Simulation summary

crystal & symmetry & functional & volume of the unit cell [Å³] & number of atoms in the cell \\
\hline
NiCoBaP$_2$ & I$\bar{4}$m2, No. 119 & GGA-PBEsol & 174.0 & 10 \\